According to DFT-r2SCAN, U2O3(AsO4)(PO4) in I-4m2 has a mass per unit volume of 4.35 g/cm^3 and an E_coh per atom of 5.80 eV atom⁻¹.
According to DFT-r2SCAN, LiCo4Se4 in Pmm2 has a mass per unit volume of 5.35 g/cm^3, an energy relative to competing phases of 101 meV per atom, an E_coh per atom of 3.77 eV atom⁻¹ and a total density of states (TDOS) at EF of 0.42 per eV per atom.
According to DFT-r2SCAN, Zr5Cu3 in P6_3/mcm has a mass per unit volume of 7.13 g/cm^3, an energy relative to competing phases of 95 meV per atom, an E_coh per atom of 5.06 eV atom⁻¹ and a total density of states (TDOS) at EF of 1.14 per eV per atom.
According to r2SCAN+U, orthorhombic CaFeO3 has a mass per unit volume of 4.46 g/cm^3, an energy relative to competing phases of -18 meV per atom and a total density of states (TDOS) at EF of 0.06 per eV per atom.
At the DFT-PBEsol level, Ni2In-type Cu2In shows a mass per unit volume of 9.119 g/cm^3, a mean distance to the closest neighbouring atom of 2.570 Å, a lattice parameter a of 4.387 Å, a lattice parameter c of 5.286 Å and a mean first-shell distance at the Cu site of 2.784 Å. As measured, it has a = 4.29 Å (NiAs type, room-temperature phase).
According to r2SCAN+U, Ca2Mn2AsF5 in I4mm has a mass per unit volume of 3.81 g/cm^3.
According to DFT-r2SCAN, Ba2Sc2Cu7 in P-3m1 has a mass per unit volume of 4.88 g/cm^3, an energy relative to competing phases of 98 meV per atom and an E_coh per atom of 3.66 eV atom⁻¹.
According to DFT-r2SCAN, Ac3Bi2Sb in P4/nmm has a mass per unit volume of 8.34 g/cm^3, an energy relative to competing phases of 1 meV per atom, an E_coh per atom of 4.32 eV atom⁻¹ and a total density of states (TDOS) at EF of 0.021 per eV per atom.
According to r2SCAN+D4, PoO2 in Fm-3m has a mass per unit volume of 9.95 g/cm^3. In experiments on PoO2 (Fm-3m), the density is 8.9 g/cm³ (cubic, 298 K).
At the r2SCAN+U level, K2MnCl6 in Fm-3m shows a mass per unit volume of 2.51 g/cm^3 and an energy relative to competing phases of -48 meV per atom. Experimentally, it has a density of 2.56 g/cm³ (K2PtCl6 type, powder, X-ray density).
At the r2SCAN+U+rVV10 level, WTcCl6 in P-31m shows a mass per unit volume of 4.43 g/cm^3 and an energy relative to competing phases of 11 meV per atom.
At the r2SCAN+D4 level, yellow HgI2 in Cmc2_1 shows a mass per unit volume of 6.14 g/cm^3 and an energy relative to competing phases of -69 meV per atom. As measured, it has a density of 6.094 g/cm³ (β (yellow, orthorhombic)).
At the DFT-r2SCAN level, ThCo2As2 in I4/mmm shows a mass per unit volume of 9.97 g/cm^3, an E_coh per atom of 4.94 eV atom⁻¹ and a total density of states (TDOS) at EF of 0.30 per eV per atom.
According to r2SCAN+U, TiNb2O3 in Imma has a mass per unit volume of 6.46 g/cm^3 and a total density of states (TDOS) at EF of 0.157 per eV per atom.
According to DFT-r2SCAN, UHfN2 in R-3m has a mass per unit volume of 14.11 g/cm^3, an E_coh per atom of 7.14 eV atom⁻¹ and a total density of states (TDOS) at EF of 0.326 per eV per atom.
At the DFT-PBE level, Ta4VB4 in Cmmm shows a mass per unit volume of 13.03 g/cm^3, an energy relative to competing phases of 39 meV per atom, an E_coh per atom of 7.74 eV atom⁻¹ and a total density of states (TDOS) at EF of 0.26 per eV per atom.
According to r2SCAN+U, NiMnF6 in R-3 has a mass per unit volume of 4.12 g/cm^3 and an energy relative to competing phases of -85 meV per atom.
According to DFT-r2SCAN, HfZrN3 in Pbam has a mass per unit volume of 7.98 g/cm^3, an energy relative to competing phases of 178 meV per atom and an E_coh per atom of 6.83 eV atom⁻¹.
According to DFT-r2SCAN, HfVH3 in P4/nmm has a mass per unit volume of 9.30 g/cm^3, an energy relative to competing phases of 21 meV per atom, an E_coh per atom of 4.01 eV atom⁻¹ and a total density of states (TDOS) at EF of 0.24 per eV per atom.
According to r2SCAN+rVV10, Li2ZnS2 in P-4m2 has a mass per unit volume of 2.85 g/cm^3, an energy relative to competing phases of 104 meV per atom and an E_coh per atom of 3.41 eV atom⁻¹.
According to DFT-r2SCAN, HfIrGe in P-62m has a mass per unit volume of 14.99 g/cm^3, an energy relative to competing phases of 9 meV per atom, an E_coh per atom of 6.67 eV atom⁻¹ and a total density of states (TDOS) at EF of 0.52 per eV per atom.
At the r2SCAN+rVV10 level, SrCoOSe in R3m shows a mass per unit volume of 5.00 g/cm^3, an energy relative to competing phases of 63 meV per atom and an E_coh per atom of 4.87 eV atom⁻¹.
At the DFT-r2SCAN level, B-type Sc2O3 shows a mass per unit volume of 4.14 g/cm^3, an energy relative to competing phases of 66 meV per atom and an E_coh per atom of 7.11 eV atom⁻¹. When it is measured, the density is 4.163 g/cm³ (monoclinic). When Sc2O3 (Ia-3) is measured, the cohesive energy is 7.07 eV per atom (heats of formation).
According to r2SCAN+D4, LiHfON in Pmmn has a mass per unit volume of 8.43 g/cm^3.
At the r2SCAN+rVV10 level, rhombohedral La2NiMnO6 in R-3 shows a mass per unit volume of 7.08 g/cm^3, an energy relative to competing phases of -45 meV per atom and an E_coh per atom of 6.30 eV atom⁻¹.
According to r2SCAN+U, RbCr3O8 in C2/m has a mass per unit volume of 3.28 g/cm^3 and an energy relative to competing phases of -31 meV per atom.
At the r2SCAN+rVV10 level, RbCuTiTe3 in P2_1/m shows a mass per unit volume of 5.46 g/cm^3 and an E_coh per atom of 3.71 eV atom⁻¹.
According to DFT-r2SCAN, CaLaCuO4 in I4mm has a mass per unit volume of 5.82 g/cm^3, an energy relative to competing phases of 37 meV per atom and an E_coh per atom of 5.54 eV atom⁻¹.
According to DFT-r2SCAN, ScNbO4 in Pnc2 has a mass per unit volume of 4.78 g/cm^3, an energy relative to competing phases of 14 meV per atom and an E_coh per atom of 6.98 eV atom⁻¹.
According to DFT-PBE, BaScCu4 in P6/mmm has a mass per unit volume of 5.90 g/cm^3, an energy relative to competing phases of 30 meV per atom, an E_coh per atom of 3.49 eV atom⁻¹ and a total density of states (TDOS) at EF of 0.66 per eV per atom.
At the DFT-r2SCAN level, Y5Pd4 in C2/c shows a mass per unit volume of 6.58 g/cm^3, an E_coh per atom of 4.90 eV atom⁻¹ and a total density of states (TDOS) at EF of 0.72 per eV per atom.
According to DFT-r2SCAN, V5GeB2 in I4/mcm has a mass per unit volume of 6.40 g/cm^3, an energy relative to competing phases of -27 meV per atom, an E_coh per atom of 5.63 eV atom⁻¹ and a total density of states (TDOS) at EF of 0.44 per eV per atom.